Calculated properties

MS2 predicts that Rb2PtSi2 (#164) (remark: doubtful: it includes the strain energy of another functional's geometry) has a formation energy of 0.16 eV per atom.
r2SCAN+rVV10 predicts that lutetium tribromide (#167) has a formation energy of -2.02 eV per atom.
PBE+U predicts that LiBaV2F11 (#87) has a formation energy of -3.23 eV per atom.
r2SCAN+rVV10 predicts that ZnFeSn6O8 (F-43m) has a formation energy of -1.48 eV per atom.
r2SCAN gives SrCuGa (#187) a formation energy of -0.30 eV per atom.
HSE06 gives lithium chromite (#227) a formation energy of -2.34 eV per atom.
PBEsol predicts that Pd2GeSb (P-6m2) has a formation energy of -0.41 eV per atom.
r2SCAN predicts that Li4ZrPt3Au2 (#123) has a formation energy of -0.69 eV per atom.
r2SCAN predicts that TaVMo2C4 (P-3m1) has a formation energy of -0.30 eV per atom.
r2SCAN+rVV10 gives LaPtIn (#189) a formation energy of -1.09 eV per atom.
r2SCAN gives TaFeRu2 (#225) a formation energy of -0.31 eV per atom.
HSE06 predicts that Hf4Ta2O13 (#1) has a formation energy of -3.36 eV per atom.
r2SCAN+rVV10 predicts that Ag3TaTe4 (P-43m) has a formation energy of -0.21 eV per atom.
PBE predicts that cesium hexafluoroiodate(V) (#148) has a formation energy of -1.96 eV per atom.
PBE predicts that Pu3B2 (#38) has a formation energy of -0.20 eV per atom.
r2SCAN predicts that YMn2PN (#63) has a formation energy of -1.12 eV per atom.